monoclinic MgPtAu2O4 (No. 10); r²SCAN+SOC (remark: The undoped crystal's own electrons and holes change the coefficient by 10 μV/K or more up to 10¹⁹ per cm³ at 300 K, up to 10¹⁹ at 600 K and up to 10²⁰ at 900 K, and the second set's often at heavier doping and lower temperature too. Those values hang on the gap, and on giving electrons and holes the same relaxation time. r2SCAN usually makes a gap too narrow. HSE06 gives these bands a gap of 0.75 eV); Seebeck coefficient α (undoped, direction of maximum σ, T = 300 K): 121 μV/K; Seebeck coefficient α (undoped, direction of maximum σ, T = 600 K): 83 μV/K; Seebeck coefficient α (undoped, direction of maximum σ, T = 900 K): 61 μV/K; S (undoped, second-best conducting axis, 300 K): 30 μV/K; S (undoped, second-best conducting axis, 600 K): -2 μV/K; S (undoped, second-best conducting axis, 900 K): -8 μV/K
trigonal TlPt2S3 (No. 164); r²SCAN+SOC (remark: The undoped crystal's own electrons and holes change the coefficient by 10 μV/K or more up to 10¹⁹ per cm³ at 900 K, and the second set's often at heavier doping and lower temperature too. Those values hang on the gap, and on giving electrons and holes the same relaxation time. r2SCAN usually makes a gap too narrow. HSE06 gives these bands a gap of 1.51 eV); Seebeck coefficient S of the undoped material at 600 K: -271 μV/K; Seebeck coefficient S of the undoped material at 900 K: -235 μV/K
Nb2NiSe2S4 (C2/m); r²SCAN+SOC (remark: The undoped crystal's own electrons and holes change the coefficient by 10 μV/K or more up to 10²¹ per cm³ at 300 K, up to 10²¹ at 600 K and up to 10²¹ at 900 K, and the second set's often at heavier doping and lower temperature too. Those values, of which some even have their sign reversed, hang on the overlap, and on giving electrons and holes the same relaxation time. r2SCAN can close a real gap. HSE06 gives these bands no gap); Seebeck coefficient α (undoped, direction of maximum σ, T = 300 K): -5 μV/K; Seebeck coefficient α (undoped, direction of maximum σ, T = 600 K): -12 μV/K; Seebeck coefficient α (undoped, direction of maximum σ, T = 900 K): -16 μV/K; S (undoped, second-best conducting axis, 300 K): -5 μV/K; S (undoped, second-best conducting axis, 600 K): -15 μV/K; S (undoped, second-best conducting axis, 900 K): -19 μV/K
monoclinic Sr4Sn4O11 (No. 6); r²SCAN+SOC (remark: The undoped crystal's own electrons and holes change the coefficient by 10 μV/K or more up to 10¹⁹ per cm³ at 600 K and up to 10²⁰ at 900 K, and the second set's often at heavier doping and lower temperature too. Those values, of which some even have their sign reversed, hang on the gap, and on giving electrons and holes the same relaxation time. r2SCAN usually makes a gap too narrow. HSE06 gives these bands a gap of 0.64 eV); Seebeck coefficient α (undoped, direction of maximum σ, T = 300 K): -584 μV/K; Seebeck coefficient α (undoped, direction of maximum σ, T = 600 K): -362 μV/K; Seebeck coefficient α (undoped, direction of maximum σ, T = 900 K): -288 μV/K; S (undoped, second-best conducting axis, 300 K): -74 μV/K; S (undoped, second-best conducting axis, 600 K): -38 μV/K; S (undoped, second-best conducting axis, 900 K): -31 μV/K